Computed values

According to PBEsol, tetragonal InSb in P4_2/mnm has a volume of the conventional unit cell of 292.5 Å³ and a number of atoms in the cell of 8. At the PET-MAD-S 1.6 (machine-learned potential) level, orthorhombic Al2PSb in Pmc2_1 shows a volume of the conventional unit cell of 197.6 Å³ and a number of atoms in the cell of 8.